Simulation summary

| Compound | Symmetry | Case | Theory | Remark | Result |
|---|---|---|---|---|---|
| ordered Sr0.25Ca0.75Cu | No. 156 | +2% uniaxial strain along [1-100], other dimensions held | BEEF-vdW | - | density of states N(E) averaged over approximately EF ± 0.2 eV 0.554 states/eV per atom |
| SrMgZn3 | No. 119 | - | PBEsol | without LO-TO splitting | highest phonon wavenumber at q = 0 (without LO–TO splitting) 235 cm⁻¹ |
| TlTbTe2 | No. 166 | - | r²SCAN+rVV10 | - | principal component of the electric field gradient at the thallium site -3.12 ×10²¹ V/m²; η of the EFG at Tl 0.00; principal component of the electric field gradient at the tellurium site 3.46 ×10²¹ V/m²; η of the EFG at Te 0.00 |
| CaAg4P2 | No. 65 | +0.8% biaxial strain in the (001) plane | MS-B86bl | - | density of states N(E) averaged over approximately EF ± 0.2 eV 0.255 states/eV per atom |
| Sr2Pt4Zn3Ga | No. 21 | substitutional Au on the Zn site (AuZn) (4-fold site), 1 in 9 | HSE03 | - | density of states N(E) averaged over approximately EF ± 0.4 eV 0.279 states/eV per atom |
| ordered In0.125Ga0.875As | No. 216 | H at an interstitial site (H_i), in the growth that favours it most | r²SCAN with HSE06 band edges | - | defect formation energy with EF halfway between the VBM and CBM 1.95 eV |
| CaZr(BO3)2 | No. 148 | - | r2SCAN | - | volume 11.3 A^3/atom |
| BiCrHfO6 | No. 102 | - | r²SCAN+U | - | linear pressure coefficient of Eg 10.8 meV/GPa; calculated bandgap volume deformation potential αV -2.07 eV; calculated V(∂Eg^dir/∂V) -2.00 eV; normalized volume derivative of the magnetic moment, (V/M)(dM/dV) 0.22; bulk modulus (K) 192 GPa |
| Ti5In2Si2 | No. 64 | - | r2SCAN | - | heat of formation -0.49 eV per atom |
| Rb2CdP2S6 | No. 14 | - | HSE06 | - | calculated min. direct gap 3.97 eV; calculated fundamental gap including spin–orbit effects 3.90 eV |
| Sr5Cu2O8 | No. 139 | (100)-oriented surface, SrCu2O4-terminated, with Sr2O2 beneath, from the bulk band edges | r2SCAN | - | surface ionization potential 5.21 eV |
| SrBiO(AsO4) | No. 2 | - | r2SCAN | - | me* 0.80 m0 |
| GdScS3 | Pnma | - | RPBE | - | spin contribution to the Gd magnetic moment 6.90 μB |
| Mg3InN3 | No. 160 | - | AFQMC on cohesion (against r²SCAN) | - | AFQMC correction to the cohesive energy 0.01 eV per atom |
| a-In–Sn–O (25.1 at.% In, 12.4 at.% Sn and 62.5 at.% O) | - | - | r²SCAN+rVV10 | a learned potential made the glass; this method failed its lab check; its conductivities tend to be low | diffuson thermal conductivity (Allen-Feldman) at room temperature 0.800 W/mK; thermal diffusivity at room temperature 0.325 mm²/s |
| LaCu3Al2 | No. 65 | - | r2SCAN | - | electronic density of states at the Fermi level N(EF) 0.42 per eV per atom |
| SrRuNiO6 | No. 149 | (11-20)-oriented surface, 10.0 Å film | TASK | - | CBM depth below vacuum 5.56 eV |
| Ga2AlAs3 | I-4m2 | -1% biaxial strain in the (001) plane | HSE06 | doubtful: the k-mesh, or the interpolation on it, may be too coarse | calculated VBM–CBM gap 1.89 eV |
| VCuGa2 | No. 123 | - | PBEsol+DMFT | - | maximum long-time d-shell magnetic moment in the paramagnetic phase 0.281 μB; largest instantaneous d-shell magnetic moment 1.914 μB; quasi-particle mass in units of the bare band mass 1.301 |
| LuHOSe | P21/m | - | BLYP | doubtful | directionally averaged hole effective mass (harmonic mean) 0.773 m0 |
| Zn4SSe3 | I-42m | +2% uniaxial strain along [001], other dimensions held | r2SCAN | - | strain energy 2.543 meV per atom; applied uniaxial stress (σ > 0 for tension) 1.843 GPa |
| delafossite AgInO2 | R-3m | +2.4% uniaxial strain along [1-100] | HSE06 | - | softest optical mode frequency at q = 0 (negative if unstable) 82.27 cm⁻¹ |
| CrRh6Zn5 | No. 65 | - | r2SCAN | - | volume 13.3 A^3/atom |
| BiCrO3 | Pnma | - | r²SCAN+U+rVV10, without spin-orbit coupling, averaged at 300 K, over all directions | - | average hole effective mass 1.27 m0 |
| Ru2PdAl3 | No. 123 | - | r2SCAN | - | N_4d(EF) of Ru in states/(eV·Ru atom) 0.69; N_4d(EF) of Pd in states/(eV·Pd atom) 0.17; N_3p(EF) of Al in states/(eV·Al atom) 0.13 |
| SrHOCl | No. 12 | - | HSE06+BSE | - | exciton binding energy (lowest direct state) 0.899 eV; first bright exciton energy EX 5.501 eV; BSE refractive index at 589 nm 1.760 |
| BaBi2B4O10 | No. 14 | - | r2SCAN | - | avg. Bader vol. (Ba) 22.9 Å³; avg. Bader vol. (Bi) 19.1 Å³; avg. Bader vol. (B) 1.3 Å³; avg. Bader vol. (O) 13.2 Å³ |
| Mn2Al13 | No. 2 | - | r2SCAN | - | compression modulus 86 GPa |
| Sc2MgO | No. 166 | (10-11)-oriented surface, Sc-terminated, with O beneath | r2SCAN | - | electron work function 3.18 eV |
| HfAuCuZn | No. 216 | - | HSE06 | - | compression modulus 139 GPa |
| Zr5Pb3 | No. 193 | (10-10)-oriented surface | r2SCAN | - | electron work function 4.21 eV |
| Fe3IrPt6 | No. 11 | 193Ir nuclear gamma resonance (NGR) spectrum | r2SCAN | - | Ir IS vs. Ir metal -0.30 mm/s |